When CuHfSnS₄ [#74] is calculated with r2SCAN, the absolute value of the nuclear quadrupole coupling constant of hafnium is 658 MHz, the frequency of the uppermost Hf NQR line is 139 MHz, the Vzz(Sn) is 2.63 ×10²¹ V/m² and the EFG asymmetry (Sn) is 0.31.

When molybdenum(IV) telluride [#187] is calculated with HSE06 + SOC, the ratio of electrical conductivity to relaxation time at 600 K without doping is 0.00013 ×10¹⁸ per Ω m s and the ratio of electrical conductivity to relaxation time at 900 K without doping is 0.010 ×10¹⁸ per Ω m s.

When Ag₃In [#139] is calculated with OFR2 (remark: doubtful: the k-mesh, or the interpolation on it, may be too coarse), the density of states within about 0.4 eV of the Fermi energy is 0.305 states/eV per atom.

When the (11-20) face of Mn₃Ni₂Rh [#164] is calculated with r2SCAN, the surface energy σ is 2.17 J/m^2.

When K₆HBr₅ [#12] is calculated with r2SCAN+rVV10, the distance to the convex hull is 18 meV atom⁻¹, the crystal binding energy relative to isolated atoms is 2.96 eV/atom and the crystallographic density Dx is 2.64 g/cm3.

We ran HISS on the (100) surface of Ag2GeS2Te [Imm2] (8.3 Å film) and found that its VBM depth below vacuum is 6.36 eV.

We ran r2SCAN on Sc₂Mg₂Ni₃ [#166] and found that its per-atom electron population of the occupied Sc(3d) states is 2.1, its EF-referenced center of mass of the occupied Sc 3d partial DOS is -1.93 eV, its per-atom electron population of the occupied Ni(3d) states is 9.0 and its EF-referenced center of mass of the occupied Ni 3d partial DOS is -1.84 eV.

When MgZr₃Zn₂ [#123] is calculated with r2SCAN, the N(EF) is 0.28 per eV per atom.

We ran Boltzmann equation in PET-MAD, on a structure that the potential relaxed and DFT didn't on LiAlSiTe₄ [#16] (temperature: 300) and found that its ratio of coherences' conductivity κC to total lattice thermal conductivity at room temperature (Boltzmann equation, machine-learned force field) is 1.00 %, its fraction of the scattering of heat-carrying phonons arising from four-phonon (4ph) processes at room temperature in a Boltzmann transport calculation with a machine learning interatomic potential (MLIP) is 8.0 %, its Λ50 at room temperature (phonon BTE, MLIP) is 39.6 nm, its MLIP lattice thermal conductivity in the a direction at room temperature from the phonon BTE is 8.35 W/m·K, its phononic thermal conductivity κph parallel to the crystallographic b axis at room temperature from the BTE with a machine learning potential (MLP) is 7.88 W/m·K and its κph ∥ c (300 K, BTE, ML potential) is 1.52 W/m·K.

When the (100) surface of TiPt2Cu [I4/mmm] (3.9 Å film) is calculated with MACE-MPA-0 (machine-learned potential), the surface energy σ is 1.88 J/m^2.

When Sr₂P₂S₆ [#14] is calculated with r2SCAN, the linear pressure coefficient of Eg is -11.8 meV/GPa, the calculated hydrostatic deformation potential of the gap (dE_g/dlnV) is 0.37 eV, the calculated change in the smallest direct energy gap per unit volumetric strain is 0.37 eV and the K is 31.8 GPa.

When Rh2AuGa2 [P4/mbm] is calculated with r2SCAN, the elastic stiffness constant C11 is 228 GPa, the elastic stiffness constant C12 is 175 GPa, the elastic stiffness constant C13 is 138 GPa, the elastic stiffness constant C33 is 280 GPa, the elastic stiffness constant C44 is 63.3 GPa and the elastic stiffness constant C66 is 32.4 GPa.

When CoNi3Se4 [P-43m] (-1% biaxial strain in the (110) plane) is calculated with PBEsol (remark: doubtful: differences from other cells or methods may come from unequal k-meshes, smearings or other settings), the magnetocrystalline anisotropy K per atom (K > 0 for an easy axis) is 0.000 meV atom⁻¹ and the MAE per unit volume (positive for easy-axis anisotropy) is 0.002 MJ/m³.

We ran PBEsol on MnCo5Pt2 [I4/mmm] and found that its ν_VRH is 0.277, its longitudinal sound speed in the polycrystalline material is 5.308 km/s, its polycrystalline transverse sound velocity is 2.949 km/s and its θD from the mean sound velocity is 428.5 K.

We ran r2SCAN+rVV10 on Li2CaThCl8 [P-1] and found that its shortest Li–Cl distance is 2.32 Å, its shortest Th–Cl distance is 2.65 Å and its shortest Ca–Cl distance is 2.67 Å.

We ran r2SCAN on Sc₆Fe₂Al [#71] and found that its magnetization is 0.14 T and its P(EF) is -9 %.